According to optB88-vdW, Si3C2Ge in Imm2 has a conventional cell volume of 164.6 Å³ and a number of formula units Z of 2.